Simulation summary

O4PoZr (space group C2/c) / r2SCAN / density 7.79 g/cm³ / cohesive energy 5.57 eV/atom
BaFeCoAs2 (space group I-4m2) / r2SCAN / density 6.43 g/cm³ / energy above competing phases 47 meV/atom / cohesive energy 4.08 eV/atom / states at Fermi level 0.39 per eV per atom
BrSeY (space group Pmmn) / r2SCAN+rVV10 / density 4.48 g/cm³ / cohesive energy 5.02 eV/atom
BF4Li (space group Cmcm) / r2SCAN / density 2.59 g/cm³ / energy above competing phases -80 meV/atom / cohesive energy 5.06 eV/atom [experiment: BF4Li (P3121): density = 1.967 g/cm³]
CuLa3Li4 (space group P4/mmm) / r2SCAN / density 4.32 g/cm³ / energy above competing phases 118 meV/atom / cohesive energy 2.67 eV/atom / states at Fermi level 0.63 per eV per atom
LiHfPtTl (space group F-43m) / r2SCAN+rVV10 / density 14.20 g/cm³ / energy above competing phases 143 meV/atom / cohesive energy 4.78 eV/atom
B3Mo (space group R-3m) / r2SCAN / density 5.83 g/cm³ / energy above competing phases 2 meV/atom / cohesive energy 6.39 eV/atom / states at Fermi level 0.11 per eV per atom
CrFO4Rb3 (space group I4/mcm) / r2SCAN / density 3.84 g/cm³ / energy above competing phases -5 meV/atom / cohesive energy 4.31 eV/atom
CFY2 (space group P-3m1) / r2SCAN / density 4.80 g/cm³ / energy above competing phases 15 meV/atom / cohesive energy 6.01 eV/atom / states at Fermi level 0.13 per eV per atom
CoGaH5Li (space group P4/nmm) / r2SCAN / density 4.12 g/cm³ / cohesive energy 2.71 eV/atom
F12Fe3Li2Ni (space group P321) / r2SCAN+U / density 4.03 g/cm³ / energy above competing phases 1 meV/atom
MgSe4Tl2Zr (space group I-42m) / r2SCAN+rVV10 / density 6.28 g/cm³ / cohesive energy 3.96 eV/atom
Pb9C36ClF17 (space group P1) / r2SCAN+rVV10 / density 5.49 g/cm³ / energy above competing phases 19 meV/atom / cohesive energy 6.18 eV/atom / states at Fermi level 0.00 per eV per atom
Fe5RhSi2 (space group P-4m2) / r2SCAN / density 7.84 g/cm³ / cohesive energy 5.08 eV/atom / states at Fermi level 0.59 per eV per atom
CuSeO4·H2O (space group P-1) / r2SCAN+rVV10 / density 4.03 g/cm³ / energy above competing phases -14 meV/atom / cohesive energy 3.73 eV/atom
K2V2HCl5 (space group Amm2) / r2SCAN+rVV10 / density 2.64 g/cm³ / energy above competing phases 55 meV/atom / cohesive energy 3.78 eV/atom
CrCsCuF6 (space group Imma) / r2SCAN+U / density 4.38 g/cm³ / energy above competing phases -20 meV/atom
B2 RuSc / r2SCAN / density 7.45 g/cm³ / energy above competing phases -34 meV/atom / cohesive energy 5.72 eV/atom / states at Fermi level 0.76 per eV per atom [experiment: density = 7.4 g/cm³ (B2)]
CsMnNa2S4 (space group I-42m) / PBE / density 2.64 g/cm³ / energy above competing phases 40 meV/atom / cohesive energy 3.24 eV/atom
U5C2PS2 (space group R-3m) / r2SCAN / density 11.13 g/cm³ / cohesive energy 6.24 eV/atom / states at Fermi level 0.70 per eV per atom
C15 Ni2Y / r2SCAN / density 7.59 g/cm³ / energy above competing phases 5 meV/atom / cohesive energy 4.84 eV/atom / states at Fermi level 0.39 per eV per atom
BaGa3In6Ir2 (space group P6/mmm) / r2SCAN / density 8.79 g/cm³ / energy above competing phases -49 meV/atom / cohesive energy 3.77 eV/atom / states at Fermi level 0.17 per eV per atom
Ba2Li14Pt3 (space group R32) / r2SCAN / density 4.22 g/cm³ / cohesive energy 2.53 eV/atom / states at Fermi level 0.33 per eV per atom
NaSnN (space group P63mc) / r2SCAN+rVV10 / density 4.96 g/cm³ / energy above competing phases 18 meV/atom / cohesive energy 3.34 eV/atom
YNiO3 (space group Pnma) / PBE / density 6.03 g/cm³ / energy above competing phases 4 meV/atom / cohesive energy 5.85 eV/atom
SbTeY (space group I4/mmm) / PBEsol / density 6.88 g/cm³ / states at Fermi level 0.19 per eV per atom
CaInTl2 (space group P4/mmm) / PBEsol / density 8.88 g/cm³ / states at Fermi level 0.51 per eV per atom
CaHSi (space group R-3m) / r2SCAN+rVV10 / density 2.23 g/cm³ / energy above competing phases 34 meV/atom / cohesive energy 3.66 eV/atom / states at Fermi level 0.15 per eV per atom
AgO2Ra (space group P4/mmm) / r2SCAN+rVV10 / density 8.65 g/cm³ / energy above competing phases -13 meV/atom / cohesive energy 4.20 eV/atom / states at Fermi level 0.15 per eV per atom
Bi2SrZn (space group I4/mmm) / r2SCAN+rVV10 / density 8.10 g/cm³ / energy above competing phases 17 meV/atom / cohesive energy 2.72 eV/atom / states at Fermi level 0.16 per eV per atom
HTa (space group P3121) / r2SCAN / density 14.85 g/cm³ / energy above competing phases 31 meV/atom / states at Fermi level 0.25 per eV per atom [experiment: HTa (phase not stated): density = 15.1 g/cm³ (298 K)]
CdInLiSe3 (space group Cm) / r2SCAN+rVV10 / density 4.90 g/cm³ / energy above competing phases 9 meV/atom / cohesive energy 3.20 eV/atom